Calculated properties

[r2SCAN meta-GGA] ZnBaTe2O7 in Ama2, at 5 gigapascals: longest distance from Ba to its first shell of neighbours = 2.945 Å, change in volume = -5.463 %